PBE+D3(BJ) predicts that AgNO<sub>2</sub> [Imm2] has a unit cell volume (8 atoms) of 112.0 Å³ and a volume per atom of 14.00 Å³.
r²SCAN predicts that ZnMg<sub>3</sub>Ge<sub>2</sub>Si<sub>2</sub>N<sub>8</sub> [P1] has a unit cell volume of 176.9 Å³ and a number of formula units Z of 1.
r²SCAN gives CoHfAs [F-43m] a cell volume V (Z = 4) of 192.0 Å³ and a volume per atom of 16.00 Å³.
r²SCAN gives NiNb<sub>5</sub> [P4/mmm] a conventional cell volume of 100.5 Å³, a number of formula units Z of 1 and a volume per atom of 16.76 Å³.
GGA-PBEsol gives In<sub>2</sub>PtLi [Fm-3m] a volume of the conventional unit cell (16 atoms) of 276.0 Å³.
r²SCAN predicts that W<sub>3</sub>SiN<sub>5</sub> [P-31m] has a volume of the conventional unit cell (54 atoms) of 567.0 Å³.
GGA-PBEsol gives HgPbS<sub>2</sub> [P3m1] (remark: doubtful) a volume of the conventional unit cell (4 atoms) of 118.4 Å³ and a volume per atom of 29.61 Å³.
r²SCAN predicts that Mo<sub>6</sub>Ga<sub>2</sub>N<sub>9</sub> [P-62m] has a volume of the conventional unit cell of 215.2 Å³ and a number of atoms in the cell of 17.
LDA predicts that 4H-Ge has a unit cell volume of 177.4 Å³ and a number of atoms in the cell of 8.
GGA-PBEsol predicts that Pb3Se2Br2 [P-1] has a unit cell volume of 234.5 Å³ and a number of atoms in the cell of 7.
HSE predicts that AgBaSF [P4/nmm] has a cell volume (Z = 2) of 169.8 Å³ and a volume per atom of 21.23 Å³.
r²SCAN predicts that La3YS8 [P1] has a conventional cell volume of 308.8 Å³ and a number of atoms in the cell of 12.
MACE-MPA-0 (machine-learned potential) predicts that HfGeO4 [I41md] has a volume of the unit cell of 269.2 Å³ and a number of atoms in the cell of 24.
r²SCAN predicts that C1b CoMnSb (remark: doubtful) has a conventional cell volume of 199.8 Å³ and a number of formula units Z of 4.
r²SCAN predicts that Sr<sub>24</sub>Si<sub>7</sub>O<sub>40</sub>Se [P2] has a cell volume V (Z = 1) of 1061 Å³.
SG4 predicts that Ni<sub>2</sub>Lu<sub>2</sub>GeSi [P-6m2] has a cell volume V of 98.19 Å³, a number of formula units Z of 1 and a volume per atom of 16.36 Å³.
r²SCAN predicts that SnTiSb [Fddd] has a cell volume (Z = 16) of 1047 Å³.
r²SCAN predicts that filled β-Mn-type Pd<sub>2</sub>Mo<sub>3</sub>N has a cell volume V of 317.7 Å³ and a number of formula units Z of 4.
r²SCAN predicts that Hf<sub>6</sub>Sc<sub>9</sub>BaCs<sub>2</sub>N<sub>18</sub> [P-31m] has a cell volume (36 atoms) of 469.8 Å³.
vdW-DF-cx predicts that InNbZr<sub>2</sub> [P4/mmm] has a volume of the unit cell of 82.83 Å³ and a number of atoms in the cell of 4.
PBE+D3(BJ) predicts that Al<sub>2</sub>B<sub>4</sub>N<sub>5</sub>As [P3m1] has a unit cell volume of 114.8 Å³, a number of formula units Z of 1 and a volume per atom of 9.571 Å³.
r2SCAN+U gives HoCuO3 [Pnma] a unit-cell volume of 222.0 Å³ and a number of atoms in the cell of 20.
PET-OMat-S (machine-learned potential) gives theta-CuGa<sub>2</sub> a volume of the unit cell (3 atoms) of 51.14 Å³.
r²SCAN gives La6TaO12 [R-3] a unit cell volume (hexagonal axes) of 916.0 Å³, a number of atoms in the cell of 57 and a volume per atom of 16.07 Å³.